## ZnCu₂GeTe₃S (space group P1, triclinic)
DFT (r2SCAN) results
total spin moment: 0.00 μB per formula unit

## Heusler-type Mn₃Si
DFT (r2SCAN) results
remark: doubtful: the run may have ended in a false, metastable or unconverged electronic or spin state
magnetic moment per formula unit: 3.00 μB

## MnCoS₃ (space group P2₁/m, monoclinic)
PBEsol+SOC results
remark: another spin order may be lower
magnetic moment: 2.31 μB per formula unit

## Hf₂BiLaO₇ (space group P4₃, tetragonal)
DFT (r2SCAN) results
total spin moment per formula unit: 0.00 μB

## Ti7F27 (space group C2)
r²SCAN+U results
remark: the magnetic order is undecided
net moment: 1.00 μB/formula unit

## WMg₃N₄ (space group Pmn2₁, orthorhombic)
r²SCAN+rVV10 results
total spin moment: 0.00 μB per formula unit

## Ni₉LaMg₂ (space group R3̄m, rhombohedral)
DFT-PBE results
remark: doubtful
net magnetisation per formula unit: 0.04 Bohr magnetons

## Ag₈Pd₁₂Eu₃P₆ (space group Fm3̄m, cubic)
PBE+U results
remark: another spin order may be lower
total spin moment: 21.14 μB per formula unit

## ZnNiTcO4 (space group P1)
r²SCAN+U results
net moment per formula unit: 0.00 μB

## La5CoSi2 (space group Fmmm)
DFT (r2SCAN) results
M_tot: 0.00 μB per formula unit

## Cd₄CsP₃ (space group P4/mmm, tetragonal)
DFT (r2SCAN) results
magnetic moment per formula unit: 0.00 μB

## MoFeCa₂O₆ (space group P2₁/c, monoclinic)
r²SCAN+U results
magnetic moment: 4.0 μB per formula unit

## SrAu2F8 (space group I-4)
r²SCAN+rVV10 results
total magnetic moment: 0.00 μB/formula unit

## WSiO₄ (space group Cc, monoclinic)
r²SCAN+U results
net magnetic moment: 0.00 μB/formula unit

## BaPoO₃ (space group P4/mbm, tetragonal)
hybrid DFT (HSE06) results
M_tot: 0.00 μB per formula unit

## NpCa₃Si₄ (space group Pmm2, orthorhombic)
DFT (r2SCAN) results
magnetic moment per formula unit: 0.00 μB

## Gd2Fe5B2C2 (space group C2/m)
PBE+U results
remark: another spin order may be lower
magnetic moment: 6.39 μB per formula unit

## TiGe₂N₄ (space group R3̄, rhombohedral)
DFT (r2SCAN) results
net moment: 0.00 μB/formula unit

## CuBa₂TeS₅ (space group Cmc2₁, orthorhombic)
r²SCAN+rVV10 results
M_tot: 0.00 μB per formula unit

## antiperovskite AlFe₃C
DFT (LDA) results
total spin moment: 1.47 μB per formula unit

## In3AlO6 (space group R-3)
DFT (r2SCAN) results
total spin moment: 0.00 μB per formula unit

## MnMgTe₂ (space group Pmn2₁, orthorhombic)
HSEsol results
remark: not the ground state
magnetic moment: 5.0 μB/formula unit

## SrMnF6 (space group R-3m)
r²SCAN+rVV10 results
remark: other calculations of this phase find no net moment
magnetic moment: 3.00 μB per formula unit

## Pt3Ga7 (space group Im-3m)
DFT (r2SCAN) results
total magnetic moment per formula unit: 0.00 μB